DFT results

crystal	space group	system	theory	remark	result
MnCaOS	Cmc2_1	-	r²SCAN	-	rms displacement of O along the a axis at 298 K 0.097 Å; O rms displacement from equilibrium along b, ⟨u_b²⟩^(1/2), at 298 K 0.094 Å; u_rms of O along c at 298 K 0.101 Å; rms displacement of S along the a axis at 298 K 0.090 Å; S rms displacement from equilibrium along b, ⟨u_b²⟩^(1/2), at 298 K 0.103 Å; u_rms of S along c at 298 K 0.094 Å
Sb2TeS2	C2/m	-	r2SCAN's bands fitted to HSE06's (with spin-orbit coupling)	-	energy gap Eg of the band structure used, at the HSE06+SOC level 1.38 eV
Sn3Sr2O8	C2/m	-	AM05	-	atomic volume 15 Å3/atom
CaMg2Sb2(0001) with a GaS(0001) overlayer	-	-	r2SCAN+rVV10 with HSE06 band edges	-	valence band lineup (GaS measured from CaMg2Sb2) -2.23 eV; conduction band lineup (GaS measured from CaMg2Sb2) -1.12 eV
VRaKS4	P2_1/m	-	r²SCAN	-	r2SCAN band gap without spin-orbit coupling 1.80 eV
Rh6Ir2Pt	C2/m	-	r²SCAN	-	shear modulus G 171 GPa; Young's modulus of elasticity 431 GPa; negative ratio of transverse to axial strain 0.26; D_calc 15.8 g/cm3; hydrostatic bulk modulus 302 GPa; AU 0.23
UPbK2O6	Fm-3m	temperature: 900, bands: hse06, carriers: electrons, doping: 19	AMSET without the carriers' screening of phonons (r2SCAN's bands fitted to HSE06's, with spin-orbit coupling)	-	μe (AMSET, 900 K) 0.0 cm²/(V s); electron mobility μe at 900 K along the second-highest-mobility axis (AMSET) 0.0 cm²/(V s); relative contribution of polar optical phonons to electron scattering in the pure crystal at 900 K 97 %; electron POP scattering rate at 900 K (undoped crystal) 1445.3 per ps; electron drift mobility μ computed using AMSET at a carrier density of 10¹⁹ cm⁻³ and 900 K 0.0 cm²/(V s); electrical conductivity at an electron concentration of 10¹⁹ cm⁻³ and 900 K (AMSET) 1 S/cm
Ni5Pr	P6/mmm	(10-11) surface, a half-occupied layer of Ni termination above Ni and PrNi2	r²SCAN	-	E_vac − EF 4.0 eV
AlIn7P8	F-43m	Mg at the Al position, in the growth that favours it most	r2SCAN+rVV10 with HSE06 band edges	-	defect formation energy ΔHD,q (q = 0, EF = EV) 0.95 eV; defect formation energy ΔHD,q (q = -1, EF = EV) 1.01 eV
Ni3Sr8N8	C2/m	-	r²SCAN	-	Ni 3d orbital occupancy per atom 8.3; mean energy of the filled nickel 3d states measured from the valence band edge -3.20 eV; N 2p orbital occupancy per atom 4.6; mean energy of the filled nitrogen 2p states measured from the valence band edge -2.41 eV
Fe5DyB2	Immm	-	r²SCAN	-	D_calc 8.21 g/cm3; energy above the convex hull of competing phases 24 meV per atom; N(EF) 0.37 per eV per atom
Ag3ZnGa	C2/m	-	r²SCAN	-	Ga 4p orbital occupancy per atom 2.5; occupied Ga 4p band center relative to the Fermi level -3.41 eV
InHf3	Pm-3m	-	PBEsol + SOC	-	total e–ph coupling constant 0.35; share of the total EPC constant due to the three lowest-frequency phonon branches 36 %; critical temperature for superconductivity 0.00 K; Tc^aniso 0.00 K; Sommerfeld constant γ including the electron-phonon factor (1 + λ) 9.0 mJ/(K² mol of formula units); DOS at EF summed over both spin channels 0.70 per eV per atom
Bi2O2S(021) with a PtTe2(0001) overlayer	-	-	r2SCAN+rVV10 with HSE06 band edges	this method failed a lab check: a barrier's change between two metals on one substrate	electron injection barrier 0.312 eV; hole injection barrier 1.02 eV
Rb2SeS	Cmcm	-	r2SCAN+rVV10	-	energy above the convex hull 31 meV per atom; atomization energy per atom 2.94 eV per atom; D_calc 3.47 g/cm3
ZrCuSbO5	Pc	-	r2SCAN+rVV10	-	atomic volume 11 Å3/atom
C11H21O2P	P-1	-	r2SCAN+rVV10	-	valence-band separation Ev1 − Ev2 0.04 eV
Pt5In2S6	P21/c	-	HSE06	-	calculated Eg 0.6 eV
Ti2IrGa	Cmmm	-	r²SCAN	-	Ti 3d orbital occupancy per atom 2.9; occupied Ti 3d band center relative to the Fermi level -2.00 eV; Ir 5d orbital occupancy per atom 7.9; occupied Ir 5d band center relative to the Fermi level -3.31 eV; Ga 4s orbital occupancy per atom 1.2; occupied Ga 4s band center relative to the Fermi level -7.19 eV
Mo4PdSi5	P4/mmm	-	GGA-PBEsol	-	lowest optical phonon frequency at Γ (imaginary shown as negative) 28.54 cm-1
FeAs2	Pnnm	-	r²SCAN	-	orientation-averaged linear expansion coefficient α(300 K) 7.8 10⁻⁶/K; mean coefficient of linear thermal expansion from 300 to 1000 K 8.4 10⁻⁶/K; coefficient of thermal expansion at room temperature in the full quasiharmonic approximation 8.1 10⁻⁶/K; average Gruneisen parameter at room temperature 1.38; isochoric temperature derivative of pressure at room temperature 3.4 MPa/K; zero-point volume expansion 0.45 % of volume
Na2HgO2(001)/In2O3(100), coincidence cell 2	-	-	r2SCAN+rVV10	-	shortest nearest-neighbour distance across the interface 2.02 Å
AlLi3	Fm-3m	-	HSE06	-	lowest optical phonon frequency at Γ (imaginary shown as negative) 247.4 cm-1
Ni2Mg2Y5	Cmce	-	r²SCAN	-	interband part of Im ε(ω) at a photon energy of 0.5 eV 82; interband part of Im ε(ω) at a photon energy of 0.75 eV 54; interband part of Im ε(ω) at a photon energy of 1 eV 35; interband part of Im ε(ω) at a photon energy of 1.25 eV 26; interband part of Im ε(ω) at a photon energy of 1.5 eV 23; interband part of Im ε(ω) at a photon energy of 2 eV 17
C3H5N5O3Zn	Cc	-	r2SCAN and r2SCAN+rVV10	-	max. polar LO freq. 3462 cm-1
CrRb2F6	Fm-3m	-	HSE06	-	electronic dielectric constant 2.11; RI 1.45; refractive index anisotropy (Δn) 0.000; sub-bandgap reflectance 0.034; optical polarizability 9.86 Å³ per formula unit
Be2CaN2	I4/mcm	at 600 K	r²SCAN	-	v_median of heat carriers along the axis of smallest κ 2.6 km/s; median relaxation time τ of the heat carriers in the most thermally resistive direction 1.2 ps
Sb2Te2Se(0001)/SrV2O6(100)	-	-	r2SCAN+rVV10	-	interface separation energy 0.163 J/m^2; shortest nearest-neighbour distance across the interface 2.88 Å; interfacial dipole shift -1.42 eV
Pt3Sc2Sr	P4/mmm	-	r²SCAN	-	worst-axis resistivity scaling figure of merit ρ0 × λ 13.7 ×10⁻¹⁶ Ω m²
Be2Sn2As3P	C2	(20-1) surface	r2SCAN+rVV10	-	surface energy γ 1.0 J/m^2
Ir5Rh2Mn	I4/mmm	-	r²SCAN	-	logarithmic derivative of the magnetic moment with respect to volume 1.77; hydrostatic bulk modulus 304 GPa
Sr/ZnS(110) stack	-	-	r²SCAN	-	interface energy E_int -3.95 J/m^2